DFT results

At the HSE06 level, BaSr3Cu2Co2O12 [Cmm2] shows a largest sphere-integrated Co moment magnitude of 2.67 Bohr magnetons, a largest sphere-integrated Cu moment magnitude of 0.85 Bohr magnetons and a largest sphere-integrated O moment magnitude of 0.26 Bohr magnetons.
At the PBEsol level, Fr2AsCl5 [I4mm] (biaxially strained by +1.5% in the (001) plane) shows a frequency of the lowest Γ-point optical mode (negative values denote imaginary frequencies) of 27.26 cm⁻¹, a direction-averaged optical dielectric constant of 2.963, a directionally averaged long-wavelength refractive index of 1.722 and a birefringence n∥ − n⊥ relative to the optic axis of -0.127.
According to r2SCAN, CaAu8Al2 [C2/m] has a theoretical band-gap energy of 0.00 eV.
According to r2SCAN+rVV10, C30H30CoN4O10 [P-1] has an energy above hull (E_hull) of 310 meV per atom, a cohesive energy of the solid of 4.91 eV per atom and a mass density of 1.61 g/cm3.
At the r2SCAN+rVV10 level, Co2HfTe3 [P21/m] shows a ΔEf of -0.43 eV per atom.
At the r2SCAN level, Au3AlBi2 [Pm] shows a stiffness matrix element C46 of -13.7 GPa.
At the r2SCAN+rVV10 level, Ba(H2S)(SH)2 [Pmc21] shows an energy above hull (E_hull) of 0.0 meV per atom, a cohesive energy of the solid of 3.38 eV per atom and a mass density of 2.62 g/cm3.
At the r2SCAN+U level, Sr2CoInO5 [Cmc21] (calculated at 300 K) shows a median phonon group velocity (heat-carrying modes, κ_max direction) of 1.9 km/s and a median lifetime of the phonons responsible for heat conduction along the easiest heat-flow direction of 3.2 ps.
According to r2SCAN, La5In2Ge [Pbam] has a hyperbolic bandwidth of 0.00 eV and an average interband ε₂ between 800 and 2500 nm of 39.
According to r2SCAN, LaNaOTe [P4/nmm] (same cell size and shape as LaNaOSe) has a theoretical band-gap energy of 2.65 eV.
At the r2SCAN level, La3Ru8P8 [P4/mmm] shows a ΔEf of -1.01 eV per atom.
According to r2SCAN+rVV10, C6H12N2O5S [P-1] has a stiffness matrix element C24 of 0.3 GPa, a stiffness matrix element C25 of 3.7 GPa, a stiffness matrix element C26 of -5.9 GPa, a stiffness matrix element C34 of 9.7 GPa, a stiffness matrix element C35 of -1.5 GPa and a stiffness matrix element C36 of 1.4 GPa.
According to DD-RSH-CAM, K2SiAsP [Ima2] has a theoretical band-gap energy of 2.13 eV.
According to r2SCAN, NiAl5 [P-3m1] has a frequency of the lowest Γ-point optical mode (negative values denote imaginary frequencies) of 87.50 cm⁻¹.
According to r2SCAN, RhCu5Al6 [Cmmm] has a ħω_p (intraband, unscreened) of 5.17 eV, a lowest unscreened intraband plasma energy over electric-field directions of 4.79 eV, a lowest plasmon frequency of 16.93 eV, a localised surface plasmon Q factor (−ε1/ε2) for 633 nm light of 0.09, a solar absorptivity of the opaque material of 35 % and a VLT (10 nm film) of 15 %.
According to r2SCAN, La2Rh4SnAs3 [P-4m2] has a real part of the dielectric constant at a wavelength of 633 nm of -0.01 and an imaginary part of the relative permittivity at 633 nm of 15.
According to r2SCAN, Sc3Cu4 [I4/mmm] (-0.8% biaxial strain in the (001) plane) has an out-of-plane strain normal to (001) of 0.876 %.
At the r2SCAN level, MgVZn6 [P4/mmm] shows a Drude plasma frequency of 4.20 eV, an rms band velocity at the Fermi level of 5.97 ×10⁵ m/s, a ρ0 × λ of 18.0 ×10⁻¹⁶ Ω m², a lowest plasma frequency ωp of 3.02 eV, a Drude plasma energy (maximum over directions) of 4.68 eV and an electrical resistivity times electron mean free path (ρ·λ) for transport along the best axis of 15.0 ×10⁻¹⁶ Ω m².
At the r2SCAN+SOC level, n-type carriers in beta-RuP4 (remark: The undoped crystal's own electrons and holes change the coefficient by 10 μV/K or more up to 10¹⁸ per cm³ at 900 K, and the second set's often at heavier doping and lower temperature too. Those values hang on the gap, and on giving electrons and holes the same relaxation time. r2SCAN usually makes a gap too narrow. HSE06 gives these bands a gap of 1.92 eV) shows a largest ratio of power factor to scattering time at 300 K of 14 ×10¹⁰ W/(m K² s), a largest ratio of power factor to scattering time at 600 K of 34 ×10¹⁰ W/(m K² s) and a largest ratio of power factor to scattering time at 900 K of 49 ×10¹⁰ W/(m K² s).
At the r2SCAN level, Ba2Ru2Ge2N [C2/m] shows a magnitude of the Ru quadrupole coupling constant of 14.6 MHz, a highest Ru NQR frequency of 3.96 MHz, an EFG Vzz (Ge) of 6.33 ×10²¹ V/m², a Ge quadrupolar asymmetry parameter ηQ of 0.10, a magnitude of the Ge quadrupole coupling constant of 30.0 MHz and a highest Ge NQR frequency of 4.99 MHz.
At the r2SCAN level, La2MnNi3P4 [P-4m2] shows an electronic DOS at the Fermi energy of 0.34 per eV per atom.
According to r2SCAN+rVV10, Rb4N2Br3 [C2/c] has a μ0M of 0.037 T.
According to r2SCAN+rVV10, TeSe2 [R-3m] has a bulk modulus of 30 GPa.
According to r2SCAN+U+rVV10, BaFe2O3(OH)2·9H2O [P-1] has a maximum atomic magnetic moment μ_max of 3.69 Bohr magnetons, a μ0M of 0.00 T and an energy of the lowest non-ferromagnetic order relative to the ferromagnetic state of -244 meV per magnetic atom.